Computed values

r2SCAN run on SrCu4Zn8 [I4/mmm] finished: field gradient Vzz (Sr) = 4.55 ×10²¹ V/m², field gradient's asymmetry (Sr) = 0.00, quadrupole coupling size (Sr) = 33.6 MHz, highest NQR line (Sr) = 5.60 MHz, field gradient Vzz (Cu) = -2.03 ×10²¹ V/m², field gradient's asymmetry (Cu) = 0.10
r2SCAN run on LiAg2PO4 [I-4] finished: field gradient Vzz (Li) = -0.048 ×10²¹ V/m², field gradient's asymmetry (Li) = 0.00, quadrupole coupling size (Li) = 0.046 MHz, highest NQR line (Li) = 0.023 MHz, field gradient Vzz (P) = 0.01 ×10²¹ V/m², field gradient's asymmetry (P) = 0.00
r2SCAN run on Zr3Ti3NiAs2 [P-62m] finished: field gradient Vzz (Zr) = -5.34 ×10²¹ V/m², field gradient's asymmetry (Zr) = 0.51, quadrupole coupling size (Zr) = 22.7 MHz, highest NQR line (Zr) = 6.52 MHz, field gradient Vzz (Ti) = 1.68 ×10²¹ V/m², field gradient's asymmetry (Ti) = 0.79
r²SCAN+U run on pyrochlore Er2V2O7 finished: field gradient Vzz (V) = -6.83 ×10²¹ V/m², field gradient's asymmetry (V) = 0.00, quadrupole coupling size (V) = 8.59 MHz, highest NQR line (V) = 1.84 MHz
r2SCAN run on Y2Cu2Ag [P4/mbm] finished: field gradient Vzz (Ag) = 8.79 ×10²¹ V/m², field gradient's asymmetry (Ag) = 0.00
r2SCAN run on Zr7Co2Se2 [Imm2] finished: field gradient Vzz (Co) = 5.81 ×10²¹ V/m², field gradient's asymmetry (Co) = 0.45, quadrupole coupling size (Co) = 59.0 MHz, highest NQR line (Co) = 12.4 MHz
r²SCAN+rVV10 run on Ba3SnN [P63/mmc] finished: field gradient Vzz (Ba) = 8.22 ×10²¹ V/m², field gradient's asymmetry (Ba) = 0.51, quadrupole coupling size (Ba) = 46.9 MHz, highest NQR line (Ba) = 24.4 MHz, field gradient Vzz (Sn) = 4.11 ×10²¹ V/m², field gradient's asymmetry (Sn) = 0.00
r²SCAN+rVV10 run on Rb4TlLa3S8 [R-3m] finished: field gradient Vzz (Tl) = 1.44 ×10²¹ V/m², field gradient's asymmetry (Tl) = 0.00, field gradient Vzz (La) = 6.27 ×10²¹ V/m², field gradient's asymmetry (La) = 0.06, quadrupole coupling size (La) = 31.2 MHz, highest NQR line (La) = 6.69 MHz
r2SCAN run on Ta4AlC2As [P-6m2] finished: field gradient Vzz (Al) = -4.28 ×10²¹ V/m², field gradient's asymmetry (Al) = 0.00, quadrupole coupling size (Al) = 15.2 MHz, highest NQR line (Al) = 4.55 MHz, field gradient Vzz (C) = 0.13 ×10²¹ V/m², field gradient's asymmetry (C) = 0.00
r²SCAN+U run on CoPdF6 [R-3] finished: field gradient Vzz (Co) = 8.79 ×10²¹ V/m², field gradient's asymmetry (Co) = 0.00, quadrupole coupling size (Co) = 89.2 MHz, highest NQR line (Co) = 19.1 MHz, field gradient Vzz (F) = 22.0 ×10²¹ V/m², field gradient's asymmetry (F) = 0.22
r2SCAN run on BaCuVS3 [Cmcm] finished: field gradient Vzz (Ba) = 5.85 ×10²¹ V/m², field gradient's asymmetry (Ba) = 0.40, quadrupole coupling size (Ba) = 33.4 MHz, highest NQR line (Ba) = 17.1 MHz, field gradient Vzz (Cu) = 1.79 ×10²¹ V/m², field gradient's asymmetry (Cu) = 0.15
r2SCAN run on CaIr2Zn9 [I41/amd] finished: field gradient Vzz (Ca) = 0.19 ×10²¹ V/m², field gradient's asymmetry (Ca) = 0.00, quadrupole coupling size (Ca) = 0.189 MHz, highest NQR line (Ca) = 0.040 MHz
r2SCAN run on Hf4Rh7Si6 [Im-3m] finished: field gradient Vzz (Hf) = 43.3 ×10²¹ V/m², field gradient's asymmetry (Hf) = 0.00, quadrupole coupling size (Hf) = 3526 MHz, highest NQR line (Hf) = 756 MHz, field gradient Vzz (Si) = 1.27 ×10²¹ V/m², field gradient's asymmetry (Si) = 0.00
r²SCAN+rVV10 run on C13H14FNO7S [P21] finished: field gradient Vzz (N) = 2.79 ×10²¹ V/m², field gradient's asymmetry (N) = 0.32, quadrupole coupling size (N) = 1.38 MHz, highest NQR line (N) = 1.15 MHz, field gradient Vzz (S) = -2.16 ×10²¹ V/m², field gradient's asymmetry (S) = 0.42
r²SCAN+U run on Ca2NiAtO6 [P21/c] finished: field gradient Vzz (Ca) = -2.58 ×10²¹ V/m², field gradient's asymmetry (Ca) = 0.43, quadrupole coupling size (Ca) = 2.55 MHz, highest NQR line (Ca) = 0.535 MHz, field gradient Vzz (Ni) = -0.16 ×10²¹ V/m², field gradient's asymmetry (Ni) = 0.93
r2SCAN run on HfZrInC [R3m] finished: field gradient Vzz (Hf) = 13.5 ×10²¹ V/m², field gradient's asymmetry (Hf) = 0.00, quadrupole coupling size (Hf) = 1103 MHz, highest NQR line (Hf) = 236 MHz, field gradient Vzz (Zr) = 3.85 ×10²¹ V/m², field gradient's asymmetry (Zr) = 0.00
r²SCAN+rVV10 run on CsCuIF [P3m1] finished: field gradient Vzz (Cs) = 4.86 ×10²¹ V/m², field gradient's asymmetry (Cs) = 0.00, quadrupole coupling size (Cs) = 0.403 MHz, highest NQR line (Cs) = 0.086 MHz, field gradient Vzz (Cu) = -4.03 ×10²¹ V/m², field gradient's asymmetry (Cu) = 0.00
r2SCAN run on Mn2FePt5 [Cmmm] finished: field gradient Vzz (Mn) = -0.51 ×10²¹ V/m², field gradient's asymmetry (Mn) = 0.33, quadrupole coupling size (Mn) = 4.04 MHz, highest NQR line (Mn) = 1.19 MHz, field gradient Vzz (Fe) = 3.14 ×10²¹ V/m², field gradient's asymmetry (Fe) = 0.25
r2SCAN run on YPt2Sn [P63/mmc] finished: field gradient Vzz (Y) = -3.96 ×10²¹ V/m², field gradient's asymmetry (Y) = 0.00, field gradient Vzz (Sn) = 16.8 ×10²¹ V/m², field gradient's asymmetry (Sn) = 0.00
r2SCAN run on Sr4SnP [P4/mmm] finished: field gradient Vzz (Sr) = -1.95 ×10²¹ V/m², field gradient's asymmetry (Sr) = 0.43, quadrupole coupling size (Sr) = 14.4 MHz, highest NQR line (Sr) = 2.36 MHz
r²SCAN+rVV10 run on Al4SnTe7 [Pmn21] finished: field gradient Vzz (Sn) = -11.0 ×10²¹ V/m², field gradient's asymmetry (Sn) = 0.80
r2SCAN run on Hf3TiSb2P2 [P3m1] finished: field gradient Vzz (Ti) = -1.21 ×10²¹ V/m², field gradient's asymmetry (Ti) = 0.00, quadrupole coupling size (Ti) = 7.23 MHz, highest NQR line (Ti) = 1.55 MHz
r2SCAN run on Fe2CoAl [Pmmm] finished: field gradient Vzz (Co) = -2.61 ×10²¹ V/m², field gradient's asymmetry (Co) = 0.81, quadrupole coupling size (Co) = 26.5 MHz, highest NQR line (Co) = 5.29 MHz, field gradient Vzz (Al) = 0.80 ×10²¹ V/m², field gradient's asymmetry (Al) = 0.10
r²SCAN+rVV10 run on TlSrCdBr5 [C2/c] finished: field gradient Vzz (Tl) = 14.3 ×10²¹ V/m², field gradient's asymmetry (Tl) = 0.21, field gradient Vzz (Sr) = -4.91 ×10²¹ V/m², field gradient's asymmetry (Sr) = 0.09, quadrupole coupling size (Sr) = 36.2 MHz, highest NQR line (Sr) = 6.03 MHz